Computed values

PBEsol with spin–orbit coupling run on rhombohedral Ti2Ir3In2 [R-3m] finished: ħω_ph at 50% of cumulative ρ(77 K) = 13 meV